At the GGA-PBEsol level, Al$_{2}$Pt$_{2}$La (space group P4/nmm, no. 129) shows a N(E) within ~0.2 eV of E$_{F}$ of 0.778 states/eV per atom. According to r2SCAN+rVV10, TlCu(CO3)(OH) (space group P63/m) has a formation energy per atom of -1.14 eV atom⁻¹.